Computed values

DFT (r2SCAN) gives BaCu2As4 (space group Fddd) a cell volume V (Z = 8) of 1245 Å³ and a volume per atom of 22.24 Å³. BEEF-vdW gives PdNi2AgSn2 (space group Cmmm) a conventional cell volume (12 atoms) of 226.4 Å³ and a volume per atom of 18.87 Å³. SevenNet-l3i5 (machine-learned potential) predicts that Ba2HgSbBi (space group Cmc21, orthorhombic) has a unit-cell volume (Z = 4) of 818.1 Å³ and a volume per atom of 40.90 Å³. DFT (r2SCAN) predicts that barium monoferrite (Fe2BaS4) (space group I4/m, tetragonal) has a cell volume V of 321.6 Å³, a number of formula units Z of 2 and a volume per atom of 22.97 Å³. DFT (PBEsol) gives PtLaGe2 (space group Cmcm, orthorhombic) a cell volume V of 330.3 Å³ and a number of formula units Z of 4. DFT (PBEsol) gives MoSe3 (molybdenum triselenide) (space group Imma, orthorhombic) a unit cell volume (16 atoms) of 353.3 Å³ and a volume per atom of 22.08 Å³. DFT (r2SCAN) predicts that Al3CuPd4 (space group P4/mmm, tetragonal) has a unit-cell volume of 111.3 Å³ and a number of atoms in the cell of 8. rSCAN predicts that SnCd3Ag2 (space group C2/m, monoclinic) has a cell volume V of 248.8 Å³, a number of formula units Z of 2 and a volume per atom of 20.74 Å³. HISS gives Ru2LiSi (space group Fm-3m, cubic) a cell volume of 186.6 Å³ and a number of formula units Z of 4. r2SCAN+U predicts that Ni2MoO5 (space group Ama2) has a volume of the conventional unit cell of 371.2 Å³ and a number of atoms in the cell of 32. DFT (r2SCAN) predicts that ZrTi5Al3 (space group P-6m2) has a unit cell volume (Z = 2) of 308.7 Å³. PET-OMAD-S (machine-learned potential) predicts that Cd4SnSiO8 (space group F-43m) has a cell volume (56 atoms) of 716.5 Å³.